W$_{2}$ScCuO$_{8}$ (C2/m, monoclinic) | r2SCAN meta-GGA | formation energy per atom: -2.37 eV atom⁻¹